Simulation summary

formula; space group; functional; calculated smallest direct gap [eV]
rhombohedral Sn3Ge2SiN8; R3m; HSE; 1.953